DFT results

Ge₂Si (Imma)
functional: QSGW with the vertex
bandgap Eg (QSGW + vertex): 1.12 eV
minimum direct band gap from QSGW with vertex corrections: 1.14 eV